Simulation summary

According to PET-OMAD-S (machine-learned potential), rhombohedral AgRhSe2 (space group R3m) has an average volume per atom of 18.9 Å³ per atom.
At the DFT-r2SCAN level, hexagonal RbAlSi (space group P63/mmc) (on the lattice of KAlSi) shows a lowest q = 0 optical phonon frequency ν_opt (minus sign if imaginary) of 64.48 1/cm.